crystal; space group; functional; result
2H-ZnS; -; GGA-PBEsol; "unit cell volume (4 atoms) 77.02 Å³; volume per atom 19.25 Å³"
ZnCuPtSc; #216; HSE; unit cell volume (Z = 4) 249.2 Å³
SrPdFeP2; F222; GGA-PBEsol; "unit cell volume 353.9 Å³; number of atoms in the cell 20"
Al₃CuIr₂Ru₂; #166; GGA-PBEsol; "unit cell volume (hexagonal axes, 24 atoms) 313.9 Å³; volume per atom 13.08 Å³"
In₄Ag₂PdLa; #166; MACE-MPA-0 (machine-learned potential); "unit cell volume (hexagonal axes, 24 atoms) 552.4 Å³; volume per atom 23.02 Å³"
Zr₂LiN₂Br₂; #166; rev-vdW-DF2; "unit cell volume (hexagonal axes, Z = 3) 363.9 Å³; volume per atom 17.33 Å³"
Pd₂La₂O₅; #84; r2SCANh; "unit cell volume 251.8 Å³; number of formula units Z 2"
RuMo₃CN; #5; SevenNet-l3i5 (machine-learned potential); "unit cell volume 147.9 Å³; number of atoms in the cell 12; volume per atom 12.32 Å³"